| Crystal | Space group | System | Theory | Result |
|---|---|---|---|---|
| orthorhombic CuHfS3Tl | Cmcm | temperature: 900, carriers: electrons, doping: 19 | AMSET, without screening, in r²SCAN with spin-orbit coupling | mobility of electrons at 900 K by AMSET 3 cm²/(V s); Seebeck coefficient with 10¹⁹ electrons per cm³ at 900 K by AMSET -555 μV/K; peak power factor with electrons at 900 K by AMSET 13.4 μW/(cm K²) |
| orthorhombic BaMg2S3 | Immm | - | AMSET without the carriers' screening of phonons (r²SCAN's bands fitted to HSE06's, with spin-orbit coupling) | mobility of electrons at 900 K by AMSET 6 cm²/(V s); peak power factor with electrons at 900 K by AMSET 2.4 μW/(cm K²); Seebeck coefficient with 10¹⁹ electrons per cm³ at 900 K by AMSET -339 μV/K; peak figure of merit with electrons at 900 K for an assumed lattice 0.18; mobility of electrons at 900 K by AMSET along the second-best axis 6 cm²/(V s); rate at which polar phonons scatter electrons in the pure crystal at 900 K 583.9 per ps |
| orthorhombic BBa3N3 | P212121 | temperature: 900, bands: hse06, carriers: electrons, doping: 19 | AMSET without the carriers' screening of phonons (r²SCAN's bands fitted to HSE06's, with spin-orbit coupling) | mobility of electrons at 900 K by AMSET 7 cm²/(V s); mobility of electrons at 900 K by AMSET along the second-best axis 7 cm²/(V s); share of polar phonons in the pure crystal's scattering of electrons at 900 K 99 %; rate at which polar phonons scatter electrons in the pure crystal at 900 K 514.6 per ps; mobility with 10¹⁹ electrons per cm³ at 900 K by AMSET 7 cm²/(V s); conductivity with 10¹⁹ electrons per cm³ at 900 K by AMSET 11 S/cm |
| tetragonal GaPSe4 | P-42c | - | AMSET without the carriers' screening of phonons (r²SCAN's bands fitted to HSE06's, with spin-orbit coupling) | mobility of electrons at 900 K by AMSET 8 cm²/(V s); peak power factor with electrons at 900 K by AMSET 4.0 μW/(cm K²); Seebeck coefficient with 10¹⁹ electrons per cm³ at 900 K by AMSET -395 μV/K; peak figure of merit with electrons at 900 K for an assumed lattice 0.31; mobility of electrons at 900 K by AMSET along the second-best axis 7 cm²/(V s); rate at which polar phonons scatter electrons in the pure crystal at 900 K 230.3 per ps |